Computed values

PBE0 predicts that a missing Ga atom next to Al substituting for Ga in β-Ga2O3 (C2/m, No. 12) (remark: Al_Ga–v_Ga can rearrange into a lower defect; v_Ga can rearrange into a lower defect) has a pairing energy ((Al_Ga-v_Ga) (q = 0) formed from Al_Ga (q = 0) + v_Ga (q = 0), > 0 is attractive) of -0.08 eV, a pairing energy ((Al_Ga-v_Ga) (q = -1) formed from Al_Ga (q = 0) + v_Ga (q = -1), > 0 is attractive) of 0.03 eV and a pairing energy ((Al_Ga-v_Ga) (q = -3) formed from Al_Ga (q = 0) + v_Ga (q = -3), > 0 is attractive) of 0.06 eV.